1. cesium palladium fluoride CsPdF3 [No. 166], transition: Curie: r²SCAN linear response, Monte Carlo Curie temperature from linear-response exchange parameters 402 K